Computed values

## Fe3Co2PtNi6 [Pm, #6]
SCAN results
remark: another spin order may be lower
net moment: 16.55 μB/formula unit

## Fe3Pt2Pd3Ag4 [P2/m]
DFT-r2SCAN results
remark: not the ground state
net moment: 11.71 μB/formula unit